Compound, Symmetry, Functional, Remark, Bulk over shear modulus, Longitudinal sound speed [km/s], Transverse sound speed [km/s], Mean sound speed [km/s], Debye temperature [K], Minimum lattice thermal conductivity [W/(m K)]
In5Y4Sr, P4/mmm, DFT-r2SCAN, "metallic, and in good metals electrons carry most of the heat", 2.48, 3.64, 1.86, 2.09, 205, 0.45